F-43m AlAs(100) on I-42d CaGeN2(001) by r2SCAN+rVV10 with HSE06 band edges => valence band discontinuity ΔE_v (positive if higher in AlAs) 1.34 eV, conduction band discontinuity ΔE_c (positive if higher in AlAs) -0.69 eV